Sc6Y2O [I4/mmm] by r²SCAN => resistivity times mean free path along worst axis 40.6 ×10⁻¹⁶ Ω m²